crystal & symmetry & system & theory & remark & result \\
\hline
orthorhombic AlTi$_{5}$Sb$_{3}$ & Cmcm, no. 63 & O in an interstitial position (O$_{\mathrm{i}}$) & r2SCAN & - & O binding energy (one added atom) 3.62 eV; change in cell volume induced by one extra oxygen atom 10.4 Å³; change in total cell magnetisation on addition of one oxygen atom 0.00 μ_B \\
InTi$_{2}$N MAX phase & - & O in an interstitial position (O$_{\mathrm{i}}$) & r2SCAN & with a doubt in its output & O binding energy (one added atom) 2.85 eV \\
hexagonal Ru$_{3}$Mo & P$\bar{6}$m2, no. 187 & O in an interstitial position (O$_{\mathrm{i}}$) & revTPSS & - & O binding energy (one added atom) 0.42 eV; change in cell volume induced by one extra oxygen atom 7.5 Å³; change in total cell magnetisation on addition of one oxygen atom 0.00 μ_B \\